r2SCAN meta-GGA predicts that Ca₃V₂O₈ (C2/m, no. 12) has a net magnetic moment per formula unit of 0.00 μB.
r2SCAN+U gives MnIn2O5 (Pnma) a magnetic moment per formula unit of 0.00 μB.
r2SCAN meta-GGA predicts that Ba₄Cd₄Ge₁₉ (I4̄3m, no. 217) has a magnetic moment of 0.00 μB/formula unit.
r2SCAN+U predicts that LiMnAlF₆ (P321, no. 150) (remark: the magnetic order is undecided) has a magnetic moment of 1.67 μB per formula unit.
r2SCAN meta-GGA gives ScTi₂Rh₄Sb (I4/mmm, no. 139) (remark: the magnetic order is undecided) a total magnetic moment of 0.91 μB per formula unit.
DFT (PBEsol) predicts that PdFe (R3̄m, no. 166) has a total magnetic moment of 3.16 μB per formula unit.
rev-vdW-DF2 predicts that NaLa₂BiSeS (P3m1, no. 156) has a total spin moment of 0.00 μB/formula unit.
r2SCAN+U predicts that SrLa₂Fe₃O₉ (P2₁/c, no. 14) has a total spin moment of 4.00 μB/formula unit.